DFT results

We ran DFT-r2SCAN on Gd₄GeO₄ in #87 and found that its density is 7.69 g cm⁻³, its energy above the convex hull of competing phases is 21 meV atom⁻¹ and its cohesive energy is 6.46 eV/atom. When V₂LiKO₆ in #82 is calculated with DFT-r2SCAN, the density is 2.59 g cm⁻³, the energy above the convex hull of competing phases is 40 meV atom⁻¹ and the cohesive energy is 5.39 eV/atom. We ran DFT-r2SCAN on CaBaN in #160 and found that its density is 3.64 g cm⁻³, its energy above the convex hull of competing phases is 53 meV atom⁻¹, its cohesive energy is 3.66 eV/atom and its total density of states (TDOS) at E_F is 0.33 per eV per atom. We ran DFT-r2SCAN on LaRhZn2 in Pnma (no spin) and found that its density is 7.87 g cm⁻³, its cohesive energy is 3.71 eV/atom and its total density of states (TDOS) at E_F is 0.231 per eV per atom. When SnTiS₄ in #82 is calculated with DFT-PBEsol, the density is 3.230 g cm⁻³, the average distance from each atom to its closest neighbor is 2.288 angstrom, the lattice constant a is 5.466 angstrom, the cell parameter along the c axis is 10.14 angstrom and the mean distance d_avg of the 4 nearest atoms from the Ti site is 2.263 angstrom. We ran DFT-PBE on TlMnAs in #129 and found that its density is 7.58 g cm⁻³, its energy above the convex hull of competing phases is 54 meV atom⁻¹, its cohesive energy is 3.07 eV/atom and its total density of states (TDOS) at E_F is 0.26 per eV per atom. When AgTlCs₂F₆ in #225 is calculated with r²SCAN+rVV10, the density is 6.12 g cm⁻³ and the cohesive energy is 3.60 eV/atom. We ran DFT-PBE on BaTe₂ in #140 and found that its density is 5.49 g cm⁻³ and its cohesive energy is 3.45 eV/atom. We ran DFT-r2SCAN on PtCa₃SrO₆ in #167 and found that its density is 5.67 g cm⁻³, its energy above the convex hull of competing phases is 82 meV atom⁻¹ and its cohesive energy is 5.29 eV/atom. We ran DFT-r2SCAN on CsTaWN4 in P63 and found that its density is 6.10 g cm⁻³, its energy above the convex hull of competing phases is -9 meV atom⁻¹ and its cohesive energy is 5.99 eV/atom. When Al₂GaPSb₂ in #156 is calculated with DFT-PBEsol, the density is 4.250 g cm⁻³, the average distance from each atom to its closest neighbor is 2.510 angstrom, the lattice constant a is 4.184 angstrom, the cell parameter along the c axis is 10.26 angstrom and the mean distance d_avg of the 4 nearest atoms from the Sb site is 2.615 angstrom. We ran DFT-r2SCAN on CoMgSi in #74 and found that its density is 4.64 g cm⁻³, its cohesive energy is 3.95 eV/atom and its total density of states (TDOS) at E_F is 0.38 per eV per atom. When Li3TaS4 in P2/c is calculated with DFT-r2SCAN, the density is 4.00 g cm⁻³, the energy above the convex hull of competing phases is -60 meV atom⁻¹ and the cohesive energy is 4.45 eV/atom. We ran DFT-r2SCAN on W3CrB2 in Fmm2 (no spin) and found that its density is 14.91 g cm⁻³, its cohesive energy is 6.85 eV/atom and its total density of states (TDOS) at E_F is 0.64 per eV per atom. We ran r²SCAN+rVV10 on BaNa₄Te₂ in #160 and found that its density is 3.12 g cm⁻³, its energy above the convex hull of competing phases is 65 meV atom⁻¹, its cohesive energy is 2.69 eV/atom and its total density of states (TDOS) at E_F is 0.15 per eV per atom. We ran DFT-r2SCAN on Zr2Ni2H in Pm and found that its density is 7.38 g cm⁻³, its energy above the convex hull of competing phases is 56 meV atom⁻¹, its cohesive energy is 5.05 eV/atom and its total density of states (TDOS) at E_F is 0.50 per eV per atom. When In₂Ge₃Se₂Cl₂ in #8 is calculated with r²SCAN+rVV10, the density is 4.62 g cm⁻³ and the cohesive energy is 3.41 eV/atom. We ran DFT-PBE on YSiBr in #164 and found that its density is 3.98 g cm⁻³, its energy above the convex hull of competing phases is 24 meV atom⁻¹, its cohesive energy is 4.62 eV/atom and its total density of states (TDOS) at E_F is 0.24 per eV per atom. We ran r²SCAN+U on VMnO₄ in #109 and found that its density is 4.91 g cm⁻³. We ran r²SCAN+rVV10 on AgSrAs in #194 and found that its density is 6.12 g cm⁻³, its energy above the convex hull of competing phases is -58 meV atom⁻¹ and its cohesive energy is 3.65 eV/atom. We ran r²SCAN+rVV10 on Bi2MnO4 in P21 and found that its density is 7.60 g cm⁻³ and its cohesive energy is 4.27 eV/atom. We ran r²SCAN+rVV10 on MnMg₃O₄ in #221 and found that its density is 4.12 g cm⁻³, its energy above the convex hull of competing phases is 30 meV atom⁻¹ and its cohesive energy is 5.26 eV/atom. When V₂O₃F in #7 is calculated with r²SCAN+U, the density is 4.55 g cm⁻³. In experiments on V2O3F (rutile, P42/mnm), the density is 4.57 g/cm³ (X-ray density, X-ray cell). When Au₂USi in #63 is calculated with DFT-r2SCAN, the density is 13.34 g cm⁻³, the energy above the convex hull of competing phases is 35 meV atom⁻¹, the cohesive energy is 4.64 eV/atom and the total density of states (TDOS) at E_F is 0.55 per eV per atom. We ran DFT-r2SCAN on V₂Li₈O₉ in #2 and found that its density is 2.54 g cm⁻³, its energy above the convex hull of competing phases is 57 meV atom⁻¹ and its cohesive energy is 4.91 eV/atom. When Sr2CaTeO6 in C2/m is calculated with DFT-r2SCAN, the density is 5.22 g cm⁻³, the energy above the convex hull of competing phases is 6 meV atom⁻¹ and the cohesive energy is 5.11 eV/atom. When Zn₄Cu in #164 is calculated with DFT-r2SCAN, the density is 8.05 g cm⁻³, the energy above the convex hull of competing phases is 50 meV atom⁻¹, the cohesive energy is 1.98 eV/atom and the total density of states (TDOS) at E_F is 0.19 per eV per atom. When Mn₇Cs₂Sb₄Te₂ in #35 is calculated with r²SCAN+rVV10, the density is 5.26 g cm⁻³ and the cohesive energy is 3.28 eV/atom. When MgF₂ in #227 is calculated with DFT-r2SCAN, the density is 1.30 g cm⁻³ and the cohesive energy is 4.75 eV/atom. Measurements on MgF2 (P42/mnm) find a cohesive energy of 1471 kJ/mol (atomization energy of the solid). Measurements on MgF2 (sellaite, P42/mnm) find a density of 3.148 g/cm³. When Cs2Al2As2O7 in P-3m1 is calculated with DFT-r2SCAN, the density is 4.43 g cm⁻³, the energy above the convex hull of competing phases is 79 meV atom⁻¹ and the cohesive energy is 4.86 eV/atom. We ran DFT-PBE on VTi₂Sc₃Si₃ in #59 and found that its density is 3.82 g cm⁻³, its energy above the convex hull of competing phases is 10 meV atom⁻¹, its cohesive energy is 5.34 eV/atom and its total density of states (TDOS) at E_F is 0.82 per eV per atom. When BePbSiO₄ in #9 is calculated with DFT-r2SCAN, the density is 5.95 g cm⁻³, the energy above the convex hull of competing phases is -10 meV atom⁻¹ and the cohesive energy is 5.79 eV/atom.